Computed values

InAsS in P21/m was studied in r2SCAN+SOC, where its volume of the conventional unit cell (6 atoms) equals 132.6 Å³ and its volume per atom equals 22.11 Å³.